Computed values

When Ba2Ca3As2O2 (space group I4/mmm) is calculated with PET-OMat-S (machine-learned potential), the cell volume is 456.5 Å³ and the number of formula units Z is 2. We ran DFT-PBEsol on AgBiOTe (space group P4/nmm) and found that its cell volume is 163.9 Å³ and its number of atoms in the cell is 8. When Cr2O5 (space group C2/c) is calculated with DFT-r2SCAN, the cell volume is 266.6 Å³ and the number of atoms in the cell is 28. We ran PET-OMat-S (machine-learned potential) on LaSH (space group P4/nmm) and found that its cell volume is 107.9 Å³ and its number of atoms in the cell is 6. We ran DFT-PBEsol on Lu2C3N6 (space group C2/m) and found that its cell volume is 260.1 Å³ and its number of formula units Z is 2. We ran DFT-PBEsol on NbCr2 (space group P63/mmc) and found that its cell volume (12 atoms) is 162.0 Å³ and its volume per atom is 13.50 Å³. We ran r2SCAN+rVV10 on Ba2Rh3Au (space group R-3m) and found that its cell volume (hexagonal axes) is 372.1 Å³, its number of formula units Z is 3 and its volume per atom is 20.67 Å³. When SrAl5Ga (space group P4mm) is calculated with DFT-r2SCAN, the cell volume is 150.5 Å³, the number of atoms in the cell is 7 and the volume per atom is 21.50 Å³. When orthorhombic diruthenium trisilicide is calculated with DFT-PBEsol, the cell volume is 543.6 Å³ and the number of formula units Z is 8. We ran DFT-r2SCAN on CdBeSiSe4 (space group I-4) and found that its cell volume is 329.6 Å³ and its number of formula units Z is 2. We ran r2SCAN+rVV10 on K2PtP2 (space group Cmcm) and found that its cell volume (Z = 4) is 513.8 Å³. We ran rev-vdW-DF2 on Ba5In4Te4S7 (space group Imm2) and found that its cell volume (Z = 2) is 1262 Å³. We ran DFT-r2SCAN on YUSe5 (space group Pmmn) and found that its cell volume (14 atoms) is 322.8 Å³. When Ag5Sn (space group R32) is calculated with DFT-PBEsol, the cell volume (hexagonal axes, Z = 3) is 316.1 Å³. When RbK4CuO2Te (space group P4/mmm) is calculated with vdW-DF-cx, the cell volume is 264.2 Å³ and the number of atoms in the cell is 9. When chalcopyrite ZGP (space group I-42d) is calculated with HSE06+D3, the cell volume is 310.1 Å³ and the number of atoms in the cell is 16. We ran DFT-PBEsol on TaMo3Ni2Co2 (space group Fmm2) and found that its cell volume (Z = 4) is 412.1 Å³. When KNbS2 (space group P6_3/mmc) is calculated with BEEF-vdW, the cell volume is 164.7 Å³, the number of formula units Z is 2 and the volume per atom is 20.59 Å³. We ran DFT-r2SCAN on RbLiNa2SeS (space group Imm2) and found that its cell volume is 639.7 Å³, its number of atoms in the cell is 24 and its volume per atom is 26.65 Å³. We ran r2SCAN+rVV10 on TlGdSe2 (space group R-3m) and found that its cell volume (hexagonal axes, 12 atoms) is 349.0 Å³. When Y3O (space group P6_322) is calculated with DFT-r2SCAN, the cell volume (Z = 2) is 187.1 Å³. We ran r2SCAN+rVV10 on Tm16BiTe26 (space group C2/m) and found that its cell volume (86 atoms) is 2883 Å³ and its volume per atom is 33.52 Å³. When FeAg3 (space group Pm-3m) is calculated with DFT-PBE (remark: not the ground state), the cell volume is 67.24 Å³, the number of formula units Z is 1 and the volume per atom is 16.81 Å³. We ran DFT (LDA) on TiSi2C3 (space group I-4m2) and found that its cell volume is 131.9 Å³, its number of atoms in the cell is 12 and its volume per atom is 11.00 Å³. When tantalum trialuminide (TaAl3) (space group I4/mmm) is calculated with DFT-PBEsol, the cell volume (Z = 4) is 249.4 Å³ and the volume per atom is 15.59 Å³. When NH6AsO4 (space group I-42d) is calculated with B3LYP, the cell volume is 480.5 Å³ and the number of formula units Z is 4. We ran PET-OMAD-S (machine-learned potential) on BAlNP (space group Pmc2_1) and found that its cell volume (8 atoms) is 87.02 Å³. We ran DFT-PBEsol on InAlSb2 (space group P-4m2) and found that its cell volume (4 atoms) is 126.1 Å³. When La3AgGeSe7 (space group P63) is calculated with DFT-HSE06, the cell volume (Z = 2) is 629.3 Å³ and the volume per atom is 26.22 Å³. We ran DFT-r2SCAN on La2ScInN (space group P4/mmm) and found that its cell volume is 121.3 Å³ and its number of atoms in the cell is 5. We ran r2SCAN+rVV10 on aluminium tantalate (AlTaO4) (space group P3_121) and found that its cell volume (Z = 3) is 298.6 Å³. We ran DFT-PBEsol on YNi3Rh2 (space group P6/mmm) and found that its cell volume is 86.40 Å³ and its number of atoms in the cell is 6.